Computed values

- MgHfPd2Bi2 (I-42d), electrons: HSE06 + SOC maximum power factor divided by relaxation time at 300 K 9.5 ×10¹⁰ W/(m K² s), maximum power factor divided by relaxation time at 600 K 29 ×10¹⁰ W/(m K² s), maximum power factor divided by relaxation time at 900 K 48 ×10¹⁰ W/(m K² s)
- Ca2Cr2O7 (C2/m): r²SCAN+U heat of formation -2.47 eV/atom